Compound  Space group  Theory  Result
rhombohedral NiSe (nickel(II) selenide)  R-3m, no. 166  r2SCAN+rVV10  shortest Ni–Se distance 2.30 angstrom
monoclinic Ba2AgAu  P2_1/m, no. 11  r2SCAN  intraband plasma frequency 2.63 eV; r.m.s. Fermi speed 3.91 ×10⁵ m/s; ρλ 29.5 ×10⁻¹⁶ Ω m²; minimum plasma frequency 2.33 eV; maximum Drude plasma frequency 2.97 eV; electrical resistivity times electron mean free path (ρ·λ) for transport along the best axis 24.1 ×10⁻¹⁶ Ω m²